Simulation summary

## Ba₃GaSb₃ in Pnma
r2SCAN+rVV10 results
distance to the next valence band: 0.00 eV

## KLaTl₂I₆ in R3
WC results
energy of formation: -1.40 eV per atom

## GaSb, temperature: 300
derived from AMSET without the carriers' screening of phonons (r2SCAN's bands fitted to HSE06's, with spin-orbit coupling), and from the phonons' Boltzmann equation (r2SCAN) results
peak figure of merit with electrons at 600 K for the lattice scaled from 300 K: 0.19

## Cd₄HgSSe₄ in Imm2, v_Se× center (site 3 of 4), 30-atom host supercell, chemical potentials taken from the elemental phases
PBEsol results
defect formation energy: 2.61 eV

## (001)-oriented scheelite-type UGeO₄ surface, slab thickness = 11.0 Å
PBEsol+SOC results
surface energy: 0.97 J/m²

## Fr2K5O2Br3 in I4/mmm
r2SCAN+rVV10 results
distance to the next valence band: 0.00 eV

## V₂W₃Mo₃ in Immm
r2SCAN results
electrons per atom (filled shells, V 3d): 3.9
band centre from the Fermi level (filled shells, V 3d): -1.57 eV
electrons per atom (filled shells, W 5d): 4.9
band centre from the Fermi level (filled shells, W 5d): -2.80 eV
electrons per atom (filled shells, Mo 4d): 5.3
band centre from the Fermi level (filled shells, Mo 4d): -2.78 eV

## Cs₂CaHgCl₆ in Fm-3m
r2SCAN+rVV10 results
mean Bader basin volume (Cs): 38.6 Å³
mean Bader basin volume (Ca): 12.6 Å³
mean Bader basin volume (Hg): 18.8 Å³
mean Bader basin volume (Cl): 32.3 Å³

## K₂TiBr₄I₂ in C2/m, at 6 GPa
r2SCAN results
calculated smallest direct gap: 1.310 eV

## C₁₃H₁₄BrNO₂S₂ in P-1
HSE06 results
calculated least direct gap: 3.02 eV
calculated band gap with spin-orbit coupling: 3.01 eV

## SnW₂O₈ in P2/c, hole transport
r2SCAN+SOC results
remark: The holes are so heavy that they may hop rather than move in bands, which the calculation assumes
Seebeck coefficient at 900 K (doping 1e+18 per cm³): 875 μV/K
Seebeck coefficient at 900 K (doping 1e+19 per cm³): 676 μV/K
Seebeck coefficient at 900 K (doping 1e+20 per cm³): 478 μV/K
Seebeck coefficient at 900 K (doping 1e+21 per cm³): 279 μV/K

## BiTaO₄(010)/CaNb₂O₄(010) interface
r2SCAN+rVV10 results
work of separation: 2.39 J/m²
shortest distance across: 2.22 Å
interface dipole: -0.0587 eV